Calculated properties

Crystal & Space group & Method & Result \\
\hline
CsCl-type ScSb & - & DFT (r2SCAN) & unit cell volume 47.61 Å³; number of formula units Z 1 \\
LiCuCl4 & P-1 & r2SCAN+rVV10 & unit cell volume (6 atoms) 121.7 Å³ \\
BaN$_{2}$F & Pmmn & DFT (r2SCAN) & unit cell volume 137.9 Å³; number of formula units Z 2 \\
Rb$_{3}$FeCl$_{5}$ & Cmcm & r2SCAN+rVV10 & unit cell volume 989.6 Å³; number of atoms in the cell 36 \\
NaNiF3 & Cmcm & MACE-MPA-0 (machine-learned potential) & unit cell volume (20 atoms) 234.9 Å³ \\
Bi3AsO7 & P-1 & SevenNet-l3i5 (machine-learned potential) & unit cell volume 321.2 Å³; number of formula units Z 2; volume per atom 14.60 Å³ \\
K$_{3}$BaMgSi & P$\bar{3}$m1 & DFT (r2SCAN) & unit cell volume 664.9 Å³; number of atoms in the cell 12 \\
FeCoPtNi & P2/m & DFT (PBE) & unit cell volume 50.35 Å³; number of formula units Z 1 \\